Simulation summary

compound	symmetry	case	method	remark	result	experimental value
Al1 Cu1 La2 O6	R32	-	HSE06	-	mean atomic volume 11.2 A^3/atom	-
C-type Dy2O3	-	S_O center	DD-RSH-CAM	further charges may be stable; 4f levels left out	transition level ε(1-/2-) measured from the VBM 6.66 eV; transition level ε(1-/2-) measured down from the CBM 0.25 eV	-
ordered GeSe0.875S0.125	P-1	-	r²SCAN	-	electronic contribution to the dielectric constant 12.39	-
Cs1 Ir2 O6	Fd-3m	-	PBEsol	-	shear modulus 78 GPa; Young's modulus E 196 GPa	-
Cr2 O12 Ru1 Sr6	P-1	-	r²SCAN	-	T_CW -388 K	-
Bi1 In1 Se3	Cmc21	conduction electrons	HSE06 + spin-orbit coupling	-	max. power factor/τ (Seebeck magnitude ≥ 100 μV/K, T = 300 K) 2.4 ×10¹⁰ W/(m K² s); max. power factor/τ (Seebeck magnitude ≥ 100 μV/K, T = 600 K) 17 ×10¹⁰ W/(m K² s)	-
C6H7Cl2N	P-1	-	r2SCAN+rVV10	-	shortest H–N bond length 1.04 Å; shortest C–H bond length 1.08 Å; smallest carbon–carbon separation d_min 1.37 Å; shortest C–Cl bond length 1.79 Å; shortest H–Cl bond length 2.30 Å	-
Ba1 Ir1	P63/mmc	-	r²SCAN	-	bulk elastic modulus 63 GPa	-
BaGa2O4	P63	at 300 K	r²SCAN	-	κ_ph 1.2 W/m-K; isotopically pure lattice thermal conductivity 1.2 W/m-K; phonon thermal conductivity κ_ph in grains of size 100 nm 1.1 W/m-K; lattice component of thermal diffusivity 0.57 mm²/s; heat capacity at constant volume (C_v) 2.07 MJ/(m³ K); heat-capacity-weighted relative anharmonic linewidth (% of phonon frequency) 4.3	-
Ac1 O1	P-3m1	-	r2SCAN+rVV10	the magnetic order is undecided	largest local moment 0.03 Bohr magnetons; magnetic polarization J 0.03 T; Fermi-level spin polarization magnitude 25 %	-
In1 Nb2 Ta1	P2/m	1/1 SL	r²SCAN	-	mean interatomic distance between tantalum and its 6 nearest neighbouring atoms 3.011 Å; mean interatomic distance between indium and its 6 nearest neighbouring atoms 3.057 Å	-
Bi2TeSI2	Pm	-	r2SCAN+rVV10	-	occupied Te 5p band center relative to the valence band maximum -1.53 eV; sulfur 3p occupation number per atom 4.6; occupied S 3p band center relative to the valence band maximum -2.14 eV; iodine 5p occupation number per atom 5.3; occupied I 5p band center relative to the valence band maximum -1.84 eV	-
chalcopyrite CuAlTe2	-	uniaxially strained by -0.75% along [001]	HSE06	-	mean atomic volume 27.6 A^3/atom	-
Ca1 Cl6 Ti1	R-3	-	r2SCAN+U+rVV10	-	bulk elastic modulus 27 GPa	-
TaIrSi	F-43m	-	r²SCAN	-	highest phonon frequency ω_max 340 cm⁻¹; maximum ω_LO(Γ) 310 cm⁻¹; phonon band centre 210 cm⁻¹; Debye temperature Θ_D based on the mean phonon frequency ⟨ω⟩ 402 K; largest phonon DOS gap 59 cm⁻¹; vibrational zero-point energy 39.0 meV atom⁻¹	-
As2 Se3	P-3m1	-	rVV10	-	lowest Γ-point phonon frequency excluding acoustic modes (imaginary reported as negative) 37.81 cm⁻¹	-
YAg2ScO4	Pbcm	-	r²SCAN	-	mean atomic volume 15.1 A^3/atom	-
Pb1 Se1	I4/mmm	-	r2SCAN+rVV10	-	convex hull distance ΔE_hull 93 meV atom⁻¹; cohesive energy E_c 3.48 eV/atom; crystal density 7.69 g/cm^3; heat of formation with spin-orbit effects included -0.483 eV/atom	Pb1 Se1 (Fm-3m): cohesive energy 523 kJ/mol (heats of formation), formation enthalpy -24.6 kcal/mol (298 K); Pb1 Se1 (clausthalite, Fm-3m): density 8.275 g/cm³ (calculated from X-ray cell)
amorphous HfSiO (atomic ratio Hf:Si:O = 16.7:16.7:66.7)	-	La_Hf center, mean of the individual site values	HSE06	this method missed its lab check; a learned potential made the glass; only 2 of 6 sites gave a value	E_vert(-1→0) referenced to the valence band maximum 0.25 eV; vertical trap depth below the conduction band edge for q = -1 → 0 5.72 eV	-
Al2 B1 Fe2 Y1	P4/mmm	-	r²SCAN	-	V_zz at the Y nucleus -3.58 ×10²¹ V/m²; yttrium electric field gradient (EFG) asymmetry parameter 0.14; V_zz at the Fe nucleus -4.14 ×10²¹ V/m²; iron electric field gradient (EFG) asymmetry parameter 0.68; V_zz at the Al nucleus -0.77 ×10²¹ V/m²; aluminum electric field gradient (EFG) asymmetry parameter 0.02	-
Ge2 Ir1 Mg4 Rh1	P-6m2	(10-10) surface plane, top layer 2 Ge, then Mg2Ir	r²SCAN	-	vacuum work function 4.44 eV	-
Y2AuIn	P4/mmm	(102) surface, ending in Y over AuIn	r²SCAN	-	displacement of surface yttrium atoms away from the middle of the slab 0.14 Å	-
MgSi2O5	Ima2	-	HSEsol	-	mean atomic volume 11.9 A^3/atom	-
Co1 Ga4 La1	Cmcm	-	r²SCAN	-	La-5d N(E_F) per eV per La atom 0.36; La-4f N(E_F) per eV per La atom 0.094; Co-3d N(E_F) per eV per Co atom 0.68; Ga-4s N(E_F) per eV per Ga atom 0.041; Ga-4p N(E_F) per eV per Ga atom 0.20	-
monoclinic ZrO2(11-1) with a TaN(10-10) [P-6m2] overlayer, fit 2	-	-	r2SCAN+rVV10	this method failed a lab check: work of separation	work of separation 1.30 J/m²	-
Pd6 Si1	Cmcm	-	r²SCAN	-	mean atomic volume 14.8 A^3/atom	-
manganese cordierite Mn2Al4Si5O18	-	-	r2SCAN+U	-	specific heat at constant volume at 298 K 0.713 J/g·K	-
Al1 Cr1 Cu1	P4/nmm	-	HSE06	-	calculated band-gap energy 0.00 eV	-
C6H16Cl2N4O10	P21/c	-	r2SCAN+rVV10	-	density-of-states mass of conduction electrons 4.9 m₀; 300 K effective density of conduction-band states N_C 2.7e+20 per cm³; spacing of the two lowest CBs 0.00 eV; density-of-states mass m_d* for holes 31 m₀; valence band effective density of states N_v at room temperature 4.3e+21 per cm³; E(VB) − E(VB−1) 0.00 eV	-
As1 Ca2 N1 Sr1	P4/mmm	-	r²SCAN	-	V_zz at the Sr nucleus -19.0 ×10²¹ V/m²; strontium electric field gradient (EFG) asymmetry parameter 0.00; magnitude of C_Q(Sr) 140 MHz; highest Sr NQR frequency 23.3 MHz; V_zz at the Ca nucleus -11.3 ×10²¹ V/m²; calcium electric field gradient (EFG) asymmetry parameter 0.03	-
Dy1 Ge2 Ir1	Immm	-	r²SCAN	-	lightness (L*) 71; colour parameter a* 0.00; color parameter b* 0.00; CIELAB chroma 0.00	-
Co4 Ir1	Imma	-	r²SCAN	-	smallest cobalt–cobalt separation d_min 2.28 Å; shortest Co–Ir bond length 2.51 Å	-